Simulation summary

Zr2N2O (space group C2/m)
functional: r²SCAN+D3(BJ)
volume of the conventional unit cell: 292.2 Å³
number of atoms in the cell: 20

PdPbF6 (space group R-3)
functional: PET-MAD-S 1.6+D3(BJ) (machine-learned potential)
volume of the conventional unit cell (hexagonal axes, Z = 3): 359.4 Å³

tetragonal Rh₂NiPtGe₂ (space group P-4m2)
functional: r2SCAN meta-GGA
cell volume (Z = 1): 90.90 Å³
volume per atom: 15.15 Å³

tetragonal Mn₄Co₄CN (space group P4/mmm)
functional: DFT (PBEsol)
cell volume (10 atoms): 102.5 Å³

Ba2TaO3N (space group P4/nmm)
functional: DFT (PBE)
unit cell volume: 232.7 Å³
number of atoms in the cell: 14

orthorhombic Ge₂N₂O (space group Cmc2₁)
functional: MACE-MPA-0 (machine-learned potential)
unit-cell volume (20 atoms): 283.1 Å³
volume per atom: 14.16 Å³

orthorhombic V₃(O₂)F₁₃ (space group Pnma)
functional: r²SCAN+U+rVV10
unit-cell volume (Z = 4): 964.8 Å³

TiSi3C4 (space group Amm2)
functional: DFT (PBEsol)
volume of the unit cell: 175.4 Å³
number of atoms in the cell: 16

PbHgTe2 (space group P3m1)
functional: PET-MAD-S 1.6 (machine-learned potential)
unit cell volume: 165.4 Å³
number of atoms in the cell: 4

monoclinic AlCu (space group C2/m)
functional: EAM (force field)
unit cell volume: 209.3 Å³
number of formula units Z: 8

hexagonal TiTe₂ (space group P6₃/mmc)
functional: vdW-DF3-opt1
conventional cell volume (6 atoms): 162.3 Å³

monoclinic LiLaAu₂Zn₂ (space group C2/m)
functional: r2SCAN meta-GGA
volume of the unit cell (Z = 2): 237.7 Å³

V5Mo2 (space group I4/mmm)
functional: DFT (PBEsol)
volume of the conventional unit cell: 189.8 Å³
number of atoms in the cell: 14

orthorhombic La₃Ni₂Ge₂ (space group Immm)
functional: DFT (PBEsol)
cell volume (Z = 2): 318.6 Å³

triclinic Na₃Li₂Cu₃Ti₄O₁₂ (space group P-1)
functional: r²SCAN+U
unit-cell volume: 259.0 Å³
number of atoms in the cell: 24

orthorhombic ordered In₀.₅Ga₀.₅Te (space group I222)
functional: DFT (PBE)
unit cell volume (16 atoms): 499.8 Å³
volume per atom: 31.24 Å³

LiN3 (space group C2/m)
functional: r²SCANh
cell volume: 85.20 Å³
number of formula units Z: 2

orthorhombic TeO₂ (space group Aea2)
functional: PBEsol+D3(BJ)
remark: doubtful: it relaxed to a cell whose proportions differ from the given one's by over 8%
unit cell volume: 159.3 Å³
number of atoms in the cell: 12

MoVN2 (space group Pmm2)
functional: SCAN
cell volume V (4 atoms): 37.15 Å³

MnCu3 (space group Pm-3m)
functional: DFT-LDA
remark: not the ground state
cell volume V (Z = 1): 45.51 Å³

rhombohedral Pb₂HgSnS₄ (space group R-3m)
functional: r2SCAN meta-GGA
volume of the conventional unit cell (hexagonal axes, Z = 3): 590.6 Å³

tetragonal CdHg₂Zn₂Se₅ (space group I-4m2)
functional: PET-OMAD-S (machine-learned potential)
conventional cell volume: 518.6 Å³
number of atoms in the cell: 20
volume per atom: 25.93 Å³

hexagonal ZrNbSiC (space group P-6m2)
functional: r2SCAN meta-GGA
cell volume (Z = 2): 119.8 Å³

tetragonal MgPdGa₆ (space group P4/mmm)
functional: MACE-MPA-0 (machine-learned potential)
cell volume (Z = 1): 151.7 Å³

fcc Pd
functional: r2SCAN meta-GGA
unit cell volume (4 atoms): 60.00 Å³

rhombohedral FrRb₂Ag₃Bi₂ (space group R-3m)
functional: DFT (PBEsol)
unit-cell volume (hexagonal axes, 24 atoms): 834.9 Å³

rhombohedral Hf₃NbC₄ (space group R-3m)
functional: MACE-MPA-0 (machine-learned potential)
unit-cell volume (hexagonal axes, Z = 3): 294.0 Å³
volume per atom: 12.25 Å³

triclinic Re₂Se₃S (space group P-1)
functional: r²SCAN+rVV10
unit cell volume: 244.8 Å³
number of formula units Z: 2
volume per atom: 20.40 Å³

cubic Ti₆Ni₁₇Si₇ (space group Fm-3m)
functional: r2SCAN meta-GGA
cell volume: 1393 Å³
number of atoms in the cell: 120

tetragonal CeIr₂Sn₂ (space group P4/nmm)
functional: PET-OMat-S (machine-learned potential)
unit cell volume: 218.1 Å³
number of atoms in the cell: 10

tetragonal ScW₂O₆ (space group P4₂/mnm)
functional: r2SCAN meta-GGA
conventional cell volume: 203.6 Å³
number of formula units Z: 2

GaTi3O6 (space group P-1)
functional: r²SCAN+U
cell volume V (80 atoms): 980.0 Å³